First-principles data

Within r²SCAN, hexagonal Sc3NiPd2Sn3 (P-62m, No. 189) is found to have a field gradient Vzz (Sn) of -8.82 ×10²¹ V/m² and a field gradient's asymmetry (Sn) of 0.80.

Within r²SCAN, Ca2BiF2 (I4/mmm) is found to have an elastic constant (C11) of 86.2 GPa, an elastic constant (C12) of 49.6 GPa, an elastic constant (C13) of 31.4 GPa, an elastic constant (C33) of 99.9 GPa, an elastic constant (C44) of 28.6 GPa and an elastic constant (C66) of 26.5 GPa.

cubic Mg6CoO8 (Fm-3m, No. 225) was studied in r2SCAN+U, where its shear modulus equals 114 GPa, its Young's modulus equals 274 GPa, its Poisson ratio equals 0.20, its density equals 3.81 g/cm³, its hydrostatic bulk modulus equals 154 GPa and its universal anisotropy index equals 0.05.

Within r²SCAN, tetragonal Ta5MnRu4 (P4/mmm, No. 123) is found to have a plasma frequency of 4.35 eV, a rms Fermi velocity of 3.77 ×10⁵ m/s, a resistivity times mean free path of 11.5 ×10⁻¹⁶ Ω m², a lowest plasma frequency of 3.27 eV, a highest plasma frequency of 4.81 eV and a resistivity times mean free path along best axis of 9.86 ×10⁻¹⁶ Ω m².